First-principles data

We ran r2SCAN+DMFT at 600 K with a fixed double counting on TaMn (space group P4/nmm) and found that its minimum of the magnetic-ion character at the VBM and at the CBM (DMFT, 0 if gapless or if the gap is set by a wide band) is 0.00 % and its electronic heat capacity coefficient by DMFT is 10.4 mJ/(mol K²).

We ran r2SCAN meta-GGA on Mg2ZrRh4Ga (space group P4/mmm) and found that its energy above the ground-state hull is 0.0 meV atom⁻¹, its E_coh is 5.02 eV atom⁻¹, its total density of states (TDOS) at E_F is 0.23 per eV per atom, its bare Sommerfeld coefficient is 4.32 mJ/(mol K²) and its volumetric mass density is 8.61 g/cm3.

We ran r2SCAN meta-GGA on Mn3As2 (space group Cmc21) and found that its energy above the ground-state hull is 29 meV atom⁻¹, its E_coh is 3.49 eV atom⁻¹, its total density of states (TDOS) at E_F is 0.22 per eV per atom, its bare Sommerfeld coefficient is 2.55 mJ/(mol K²) and its volumetric mass density is 6.09 g/cm3.

We ran r2SCAN meta-GGA on PtCuIn4 (space group P4/mmm) and found that its energy above the ground-state hull is 0.0 meV atom⁻¹, its E_coh is 3.54 eV atom⁻¹, its total density of states (TDOS) at E_F is 0.34 per eV per atom, its bare Sommerfeld coefficient is 4.86 mJ/(mol K²), its volumetric mass density is 9.29 g/cm3 and its formation energy with SOC is -0.335 eV atom⁻¹.

When BaLaCuO2(BO3) (space group P4bm) is calculated with r2SCAN, quasi-harmonic to first order, at constant pressure, with the electrons' part, if any, the r2SCAN-calculated heat capacity Cp at 300 K is 174.6 J/(mol K).

When B3PAsSb (space group P3m1) is calculated with r2SCAN meta-GGA, the lowest zone-center optical phonon frequency (negative if imaginary) is 107.5 cm⁻¹, the directionally averaged linear coefficient of thermal expansion (CTE) at 300 K is 4.148 10⁻⁶/K, the linear thermal expansivity normal to the c-axis at 300 K is 4.364 10⁻⁶/K, the CTE ∥ c at 300 K is 3.717 10⁻⁶/K, the Grüneisen coefficient at a temperature of 300 K is 0.844 and the constant-pressure heat capacity at 300 K is 102.54 J/(mol K).

We ran r2SCAN meta-GGA on SrPtAl9 (space group P63/mmc) and found that its energy above the ground-state hull is 18 meV atom⁻¹, its E_coh is 3.99 eV atom⁻¹, its total density of states (TDOS) at E_F is 0.26 per eV per atom, its bare Sommerfeld coefficient is 6.7 mJ/(mol K²), its volumetric mass density is 4.23 g/cm3 and its formation energy with SOC is -0.373 eV atom⁻¹.

We ran r2SCAN meta-GGA on Zr2FeNiIr2Al2 (space group P-4m2) and found that its energy above the ground-state hull is 67 meV atom⁻¹, its E_coh is 6.00 eV atom⁻¹, its total density of states (TDOS) at E_F is 0.41 per eV per atom, its bare Sommerfeld coefficient is 7.76 mJ/(mol K²), its volumetric mass density is 10.11 g/cm3 and its E_coh (SOC) is 5.77 eV atom⁻¹.

We ran r2SCAN meta-GGA on Ti8MnSn2 (space group Immm) and found that its energy above the ground-state hull is 48 meV atom⁻¹, its E_coh is 4.52 eV atom⁻¹, its total density of states (TDOS) at E_F is 0.59 per eV per atom, its bare Sommerfeld coefficient is 15.4 mJ/(mol K²), its volumetric mass density is 5.84 g/cm3 and its formation energy with SOC is -0.224 eV atom⁻¹.

We ran r2SCAN+rVV10 on La6As3P2Te (space group C2/m) and found that its energy above the ground-state hull is 12 meV atom⁻¹, its E_coh is 5.53 eV atom⁻¹, its total density of states (TDOS) at E_F is 0.21 per eV per atom, its bare Sommerfeld coefficient is 5.8 mJ/(mol K²), its volumetric mass density is 5.85 g/cm3 and its formation energy with SOC is -1.856 eV atom⁻¹.

We ran r2SCAN meta-GGA on CoNiGa3 (space group Imma) and found that its energy above the ground-state hull is 34 meV atom⁻¹, its E_coh is 3.86 eV atom⁻¹, its total density of states (TDOS) at E_F is 0.32 per eV per atom, its bare Sommerfeld coefficient is 3.75 mJ/(mol K²) and its volumetric mass density is 8.01 g/cm3.

We ran r2SCAN+rVV10 on glassy antimony-selenium (59 at.% Sb and 41 at.% Se) (remark: a learned potential made the glass) and found that its phonon contribution to the entropy at 300 K is 5.59 k_B per atom and its zero-point vibrational energy (ZPVE) is 20.3 meV atom⁻¹.

We ran r2SCAN meta-GGA on Sc6SnAs2S3 (space group C2/m) and found that its energy above the ground-state hull is 63 meV atom⁻¹, its E_coh is 5.17 eV atom⁻¹, its total density of states (TDOS) at E_F is 0.37 per eV per atom, its bare Sommerfeld coefficient is 10.4 mJ/(mol K²), its volumetric mass density is 4.40 g/cm3 and its formation energy with SOC is -1.672 eV atom⁻¹.

When ZrVInC (space group P-3m1) is calculated with PBEsol+DMFT, the linear specific heat coefficient γ is 7.612 mJ/(mol K²).

We ran r2SCAN+rVV10 on YbMn2Sb2 (space group P-3m1) and found that its energy above the ground-state hull is 0.0 meV atom⁻¹, its E_coh is 3.57 eV atom⁻¹, its total density of states (TDOS) at E_F is 0.15 per eV per atom, its bare Sommerfeld coefficient is 1.75 mJ/(mol K²), its volumetric mass density is 6.97 g/cm3 and its formation energy with SOC is -0.606 eV atom⁻¹.

We ran r2SCAN meta-GGA on Tb4N2Se3 (space group C2/m) and found that its C_v(50 K) is 71.1 J/(mol K), its C_v(100 K) is 135.0 J/(mol K), its C_v(200 K) is 181.8 J/(mol K), its C_v(298 K) is 200.7 J/(mol K), its C_v(600 K) is 217.8 J/(mol K) and its C_v(1000 K) is 222.3 J/(mol K).

When L12 Ti3Al (space group Pm-3m) is calculated with r2SCAN meta-GGA, the lowest zone-center optical phonon frequency (negative if imaginary) is 222.1 cm⁻¹, the directionally averaged linear coefficient of thermal expansion (CTE) at 300 K is 8.820 10⁻⁶/K, the Grüneisen coefficient at a temperature of 300 K is 1.331, the constant-pressure heat capacity at 300 K is 94.40 J/(mol K) and the entropy at 298.15 K is 106.56 J/(mol K). In the lab, Ti3Al (P63/mmc) shows a linear thermal expansion coefficient of 12 10⁻⁶/K (296 to 1273 K).

We ran r2SCAN meta-GGA on Co3Pd (space group P63/mmc) and found that its energy above the ground-state hull is 24 meV atom⁻¹, its E_coh is 4.56 eV atom⁻¹, its total density of states (TDOS) at E_F is 0.44 per eV per atom, its bare Sommerfeld coefficient is 4.20 mJ/(mol K²) and its volumetric mass density is 9.89 g/cm3.

When Sr2Pt3AuSb4 (space group P-4m2) is calculated with r2SCAN meta-GGA, the energy above the ground-state hull is 37 meV atom⁻¹, the E_coh is 4.22 eV atom⁻¹, the total density of states (TDOS) at E_F is 0.35 per eV per atom, the bare Sommerfeld coefficient is 8.2 mJ/(mol K²), the volumetric mass density is 10.05 g/cm3 and the formation energy with SOC is -0.774 eV atom⁻¹.

When Sc2VGaC (space group P4/mmm) is calculated with r2SCAN meta-GGA, the energy above the ground-state hull is 47 meV atom⁻¹, the E_coh is 5.29 eV atom⁻¹, the total density of states (TDOS) at E_F is 0.29 per eV per atom, the bare Sommerfeld coefficient is 3.40 mJ/(mol K²) and the volumetric mass density is 4.58 g/cm3.

When Ca2Ni4GeSi3 (space group P-4m2) is calculated with r2SCAN meta-GGA, the energy above the ground-state hull is 39 meV atom⁻¹, the E_coh is 4.66 eV atom⁻¹, the total density of states (TDOS) at E_F is 0.48 per eV per atom, the bare Sommerfeld coefficient is 11.3 mJ/(mol K²) and the volumetric mass density is 5.15 g/cm3.

When In5GaS8 (space group I-4) is calculated with r2SCAN meta-GGA, the energy above the ground-state hull is 112 meV atom⁻¹, the E_coh is 3.40 eV atom⁻¹, the total density of states (TDOS) at E_F is 0.25 per eV per atom, the bare Sommerfeld coefficient is 8.1 mJ/(mol K²) and the volumetric mass density is 4.55 g/cm3.

When V5MoFe4 (space group P4/mmm) is calculated with PBEsol+DMFT, the linear specific heat coefficient γ is 62.82 mJ/(mol K²).

We ran r2SCAN meta-GGA on Mg4Rh7Sb6 (space group Im-3m) and found that its energy above the ground-state hull is 36 meV atom⁻¹, its E_coh is 4.12 eV atom⁻¹, its total density of states (TDOS) at E_F is 0.26 per eV per atom, its bare Sommerfeld coefficient is 10.5 mJ/(mol K²), its volumetric mass density is 8.36 g/cm3 and its formation energy with SOC is -0.574 eV atom⁻¹.